Calculated properties

formula, space group, theory, result
Cr2Ir, #227, PET-OMat-S (machine-learned potential), unit cell volume (Z = 8) 296.9 Å³
monoclinic lanthanum disulfide, -, r2SCAN+rVV10, unit cell volume (Z = 4) 276.5 Å³; volume per atom 23.04 Å³
NiBe8, I4/mmm, r2SCAN, conventional cell volume 145.8 Å³; number of atoms in the cell 18; volume per atom 8.100 Å³
Fe3Mn2Ni4Pt3, #6, PBEsol, unit cell volume 146.5 Å³; number of formula units Z 1
CdLi2MgN2, #160, r2SCAN, volume of the conventional unit cell (hexagonal axes) 204.1 Å³; number of atoms in the cell 18; volume per atom 11.34 Å³
ZrGeO4 (zirconium germanate), #119, r2SCAN, unit cell volume 149.3 Å³; number of atoms in the cell 12
Ge2Ni2Sr, #139, PBE, unit cell volume (Z = 2) 182.5 Å³; volume per atom 18.25 Å³
YAg, Pm-3m, BLYP, volume of the conventional unit cell 49.64 Å³; number of atoms in the cell 2; volume per atom 24.82 Å³
NiTa5W4, #123, PBEsol, unit cell volume (10 atoms) 160.7 Å³; volume per atom 16.07 Å³
Ge9Si, #82, GFN1-xTB (tight binding), unit cell volume 482.2 Å³; number of atoms in the cell 20
Ca2N2Ru, #12, r2SCAN, cell volume V 315.8 Å³; number of atoms in the cell 20; volume per atom 15.79 Å³
Fe2NiPt, #47, EAM (force field), cell volume V (4 atoms) 47.31 Å³; volume per atom 11.83 Å³
Mo2BC (molybdenum borocarbide), #63, vdW-DF-cx, unit-cell volume (Z = 4) 164.3 Å³
HfMn2O3, P-62c, HSE06, unit cell volume (12 atoms) 140.5 Å³
BiNa2O6Sb, #146, PBE, "unit cell volume (hexagonal axes, Z = 3) 390.1 Å³; volume per atom 13.00 Å³"
BCaN2Na, #119, LDA, unit cell volume (Z = 2) 168.6 Å³